DFT results

rorisite (CaClF) (P4/nmm) by r²SCAN → volume of the unit cell (Z = 2) 102.8 Å³
rock-salt tantalum monocarbide by PBEsol → cell volume (8 atoms) 87.49 Å³